formula	space group	case	functional	result
CoFe2	C2/m, no. 12	-	DFT (PBEsol)	average volume per atom 11.0 Å³ per atom
double perovskite CaSr2TeO6 (001) surface	-	terminated by 2 O over CaTe, from the bulk band edges	r2SCAN meta-GGA	E_vac − E_VBM 5.94 eV